According to MACE-MPA-0 (machine-learned potential), the neutral V$_{Sc}$ defect (site 1 of 3) in Sc$_{2}$S$_{3}$ (space group R$\bar{3}$) (in the sulfur-rich limit, using a cell of 30 atoms) has a ΔE$_{f}$ of 2.5 eV.